Simulation summary

crystal, symmetry, method, wavelength (dip in reflectance) [nm], reflectance (dip in reflectance) [%]
YHfCu, I4/mmm, r2SCAN, 400, 40
ScCoNiSn, F-43m, r2SCAN, 430, 40
Sr4Pd3Zn, "Pmm2, #25", r2SCAN, 410, 40
Ba2CuGa2, C2/m, r2SCAN, 570, 45
Sc3Ag2In3, "P-62m, #189", r2SCAN, 430, 45
WNiP2, "P63/mmc, #194", r2SCAN, 740, 45
Sc2CoAg, "P4/mmm, #123", r2SCAN, 520, 40
La4AgZn3, P4/mmm, r2SCAN, 560, 59
ordered Hf0.5Zr0.5Bi2, "I422, #97", r²SCAN+rVV10, 740, 54
Mo4Al, "I4/m, #87", r2SCAN, 390, 55
Mg2NiIn, "P63/mmc, #194", r2SCAN, 510, 53
CaMgPt2Si2, "P-3m1, #164", r2SCAN, 410, 36
Ti3Ru2Pt, "P4/mmm, #123", r2SCAN, 600, 51
SrCa5Ag6, "P2/m, #10", r2SCAN, 690, 53
Mg4Au2Ge, "R-3m, #166", r2SCAN, 670, 66
LaY2Sn, "P4/mmm, #123", r2SCAN, 410, 40
SrMgPt2Zn, "I-4m2, #119", r2SCAN, 670, 46
Ba3Au2Sn4, "C2/m, #12", r2SCAN, 470, 38
Mg4Ag5Al, "P4/mmm, #123", r2SCAN, 740, 62
Ti4CN3, R-3m, r2SCAN, 540, 26
Sc2CoCu, "Fm-3m, #225", r2SCAN, 420, 36
SrZnAl3, "I4mm, #107", r2SCAN, 520, 55
CaCu, Cmcm, r2SCAN, 680, 63
Ba2Zn2Al3, "C2/m, #12", r2SCAN, 600, 47